Calculated properties

Crystal, Space group, Case, Method, Remark, Result
ZrCuSiAs-type LaZnAsO, -, -, r2SCAN meta-GGA, -, centre of the most intense infrared absorption band 296 cm^-1; maximum IR mode intensity 1463 km/mol; total IR intensity 3262 km/mol; highest longitudinal-optic (LO) polar mode frequency 531 cm^-1
CaAg2GeS4, I222, uniaxially strained by +0.75% along [100], r2SCAN meta-GGA, -, calculated energy band gap 0.64 eV
Sm2Ta2O7Cl2 (010), C2/m, "outermost layer Sm2Ta2O7Cl2, subsurface Sm2Ta2O7Cl2", r2SCAN meta-GGA, 4f levels left out, ESS − EV (filled surface states) 0.28 eV; energy separation of unfilled surface states below the conduction-band bottom 0.35 eV; tensile surface stress τ averaged over in-plane directions 1.4 N/m
Ca6Sn2P, P-62m, -, r2SCAN meta-GGA, -, ρλ along the worst axis 69.1 ×10⁻¹⁶ Ω m²; degree of transport spin polarisation 59 %